Simulation summary

- IrH$_{7}$F$_{12}$ (space group C2/m): r2SCAN+rVV10 Ir-site μ$_{spin}$ magnitude (incl. SOC) 0.80 μB
- Sr3Zn4Ge2 (space group C2/m): r2SCAN electric field gradient V$_{zz}$ at Ge 1.78 ×10²¹ V/m², η of the EFG at Ge 0.09, absolute value of eQV_zz/h at the germanium nucleus 8.45 MHz, highest ν$_{NQR}$(Ge) 1.41 MHz
- Ti$_{2}$Nb$_{3}$Mo$_{4}$ (space group P$\bar{3}$m1): r2SCAN colour parameter L* 81, a* value 1, b* coordinate in CIELAB colour space 1, C* value in CIELAB color space 2
- Bi$_{4}$CoAl$_{7}$O$_{18}$ (space group P2): r2SCAN+U V/N 12 Å³ per atom
- Ta$_{3}$V$_{3}$C (space group I4$_{1}$/amd): r2SCAN degree of cancellation of the positive thermal expansivity contribution by negative-γ phonon modes at T = 300 K (r2SCAN meta-GGA) 0.00 %, orientationally averaged coefficient of linear thermal expansion α$_{L}$ at 300 K from fully quasiharmonic r²SCAN calculations 6.1 ppm/K, thermal mismatch stress per kelvin on silicon (r2SCAN thermal expansion) 1.16 MPa/K
- Ca$_{3}$Co$_{4}$Ge$_{4}$ (space group I$\bar{4}$3m): r2SCAN max. atomic moment 1.07 μB, spontaneous magnetization 0.00 T, magnitude of the spin polarization at the Fermi level 0.00 %, magnetic energy difference ΔE = E$_{other}$ − E$_{FM}$ (lowest-energy other order) -32 meV per magnetic atom
- K$_{2}$AgAuH$_{6}$ (space group I4/mmm): PBEsol (remark: doubtful) average high-frequency dielectric constant 8.673, mean long-wavelength refractive index 2.945
- CsK$_{3}$H$_{4}$ (space group I4/mmm), at 3 gigapascals: r2SCAN change in cell volume -15.60 %